| Crystal | Symmetry | Functional | Volume of the unit cell (24 atoms) [Å³] |
|---|---|---|---|
| Ta4V5Al3 | Amm2 | r2SCAN meta-GGA | 365.3 |